Computed values

We ran r2SCAN meta-GGA on molybdenum manganese arsenide (MoMnAs<sub>2</sub>) (Pmn2<sub>1</sub>) and found that its Mo-4d N(E<sub>F</sub>) per eV per Mo atom is 0.53, its Mn-3d N(E<sub>F</sub>) per eV per Mn atom is 0.21, its As-4s N(E<sub>F</sub>) per eV per As atom is 0.014 and its As-4p N(E<sub>F</sub>) per eV per As atom is 0.094.